Task: estimate the r2SCAN result for Sc3Ni7P4 in C2/m.
Answer: elastic modulus c11 300 GPa, elastic modulus c12 117 GPa, elastic modulus c13 100 GPa, elastic modulus c22 292 GPa, elastic modulus c23 123 GPa and elastic modulus c33 299 GPa

Task: estimate the r2SCAN+rVV10 result for K2Au2P2Se6 in C2/m.
Answer: elastic modulus c11 36.4 GPa, elastic modulus c12 15.9 GPa, elastic modulus c13 12.9 GPa, elastic modulus c22 47.0 GPa, elastic modulus c23 6.3 GPa and elastic modulus c33 81.1 GPa

Q: What does r2SCAN give for RhSbO₄ in P2₁/c?
A: The elastic modulus c44 is 144 GPa, the elastic modulus c55 is 116 GPa, the elastic modulus c66 is 188 GPa, the elastic modulus c15 is 54.7 GPa, the elastic modulus c25 is -35.0 GPa and the elastic modulus c35 is 64.8 GPa.

Task: estimate the r2SCAN result for the Cu-Au-Sn compound Cu₄Au₄Sn in I4/m.
Answer: elastic modulus c11 168 GPa, elastic modulus c12 98.1 GPa, elastic modulus c13 110 GPa, elastic modulus c33 128 GPa, elastic modulus c44 17.8 GPa and elastic modulus c66 7.4 GPa